Computed values

DFT (r2SCAN) run on FeCo2Ni4 [R3m] finished: cell volume V (hexagonal axes, 21 atoms) = 225.5 Å³, volume per atom = 10.74 Å³
DFT (r2SCAN) run on CuPd2Ta [Pmmn, orthorhombic] finished: unit-cell volume = 116.3 Å³, number of formula units Z = 2, volume per atom = 14.54 Å³
DFT-PBE run on cubic gallium arsenide finished: unit cell volume (Z = 4) = 191.8 Å³, volume per atom = 23.97 Å³
DFT (r2SCAN) run on Ga8SbAs7 [Pmm2] finished: cell volume V = 375.8 Å³, number of formula units Z = 1
BEEF-vdW run on HfLi2Se5Sr2 [C2/m, monoclinic] finished: unit cell volume (Z = 2) = 502.6 Å³
r2SCAN+rVV10 run on MoPt4S6Se4 [P3m1, trigonal] finished: cell volume = 299.1 Å³, number of formula units Z = 1
DFT-PBEsol run on NiSn [Pnma, orthorhombic] finished: unit cell volume (8 atoms) = 129.5 Å³, volume per atom = 16.19 Å³
DFT-PBEsol run on Ag4MgNiPd3 [Imm2, orthorhombic] finished: conventional cell volume = 273.1 Å³, number of formula units Z = 2